Calculated properties

We ran r2SCAN+U on GdMoO3 (Pnma) and found that its unit cell volume (Z = 4) is 252.6 Å³.
When CoPdCu (P-3m1) is calculated with SevenNet-0 (machine-learned potential), the unit cell volume is 78.13 Å³ and the number of formula units Z is 2.
When anti-Ruddlesden–Popper Ca4As2O (I4/mmm) is calculated with PET-MAD-S 1.6 (machine-learned potential), the unit cell volume is 316.0 Å³, the number of atoms in the cell is 14 and the volume per atom is 22.57 Å³.
We ran r2SCAN on ZrTi2N3 (P-62c) and found that its unit cell volume is 140.2 Å³, its number of formula units Z is 2 and its volume per atom is 11.68 Å³.